First-principles data

formula & symmetry & case & method & result \\
\hline
Au$_{3}$Mg$_{2}$Ba & Cmcm & - & r2SCAN & electron occupation of the 5p subshell per barium atom 6.0; occupied Ba 5p band center relative to the Fermi level -14.24 eV; electron occupation of the 5d subshell per gold atom 9.8; occupied Au 5d band center relative to the Fermi level -4.73 eV \\
Mo$_{5}$Nb$_{2}$ & I4/mmm & -0.8% uniaxial strain along [110] & HSE06 & calculated electronic band gap 0.00 eV \\
IrAg$_{2}$Cl$_{2}$F$_{4}$ & P$\bar{1}$ & - & r2SCAN & net magnetization 0.00 Bohr magnetons per atom \\
Pd$_{7}$Ta & C2/m & - & HSE06 & calculated electronic band gap 0.00 eV \\
Zn$_{2}$PdCa & Pnma & - & r2SCAN & unscreened free-electron (Drude) plasma energy 4.06 eV; minimum principal-axis bare plasma energy ħω_p,min 3.59 eV; lowest plasmon excitation energy 7.88 eV; localized surface plasmon resonance quality factor −ε$_{1}$/ε$_{2}$ at 633 nm 0.64; fraction of incident sunlight absorbed by an opaque specimen 34 %; T$_{vis}$ of a 10 nm film 32 % \\
NiAg2Al4 & I4mm & (100) surface, 5.7 Å film & HSE06 & calculated electronic band gap 0.00 eV \\
NaSr$_{3}$GdP$_{3}$O$_{12}$F & P$\bar{3}$ & - & r²SCAN shifted to the HSE06 gap & absorption threshold for vertical transitions at α = 1 μm⁻¹ 7.31 eV; calculated energy difference ΔE (absorption onset minus band gap) 0.05 eV; absorption threshold for vertical transitions at α = 10 μm⁻¹ 9.57 eV; 589 nm absorption coefficient due to k-conserving transitions 0.00 per μm; η$_{max}$ of an ideal 0.5 μm thick solar cell (direct transitions only) 0.0 % \\
Ag5Au6Sb & Immm & - & r2SCAN & V$_{zz}$ at the Sb nucleus 7.79 ×10²¹ V/m²; asymmetry parameter of the electric field gradient at Sb 0.39; Sb quadrupolar coupling magnitude 102 MHz; highest ν$_{NQR}$(Sb) 29.8 MHz \\
X1-La$_{2}$SiO$_{5}$ & - & - & r2SCAN & shear modulus of elasticity 52.5 GPa; modulus of elasticity 133 GPa; Poisson ratio (ν) 0.27; density 5.43 g/cm³; bulk modulus B 94.7 GPa; universal anisotropy 0.22 \\
(111) thenardite-type Ag$_{2}$SO$_{4}$ surface & - & Ag-terminated, with O beneath, from the bulk band edges & HSE06 & surface ionisation energy 6.56 eV \\
IrRh$_{2}$Y & R$\bar{3}$m & - & r2SCAN & average Bader volume per Y atom 14.5 Å3; average Bader volume per Rh atom 17.6 Å3; average Bader volume per Ir atom 19.4 Å3 \\
Ba$_{2}$TeSe$_{2}$ & I4/mmm & F$_\text{Se}$, in the growth that favours it most & r²SCAN+rVV10 with HSE06 band edges & defect formation energy at mid-gap 1.28 eV \\